Simulation summary

compound & space group & functional & result \\
\hline
intermetallic Sr2MgPt & No. 63 & r2SCAN & partial DOS of Sr 4d states at E_F per eV and Sr atom 0.76; partial DOS of Pt 5d states at E_F per eV and Pt atom 0.13 \\
intermetallic WMoRh6 & No. 187 & r2SCAN & partial DOS of W 5d states at E_F per eV and W atom 0.43; partial DOS of Mo 4d states at E_F per eV and Mo atom 0.68; partial DOS of Rh 4d states at E_F per eV and Rh atom 0.85 \\